Simulation summary

Task: estimate the strained cells' levels (r2SCAN, without spin-orbit coupling) result for mercury phosphide (HgP2) (P63/mmc) (temperature: 600, bands: hse06, carriers: holes, doping: 21).
Answer: holes' deformation potential 3.9 eV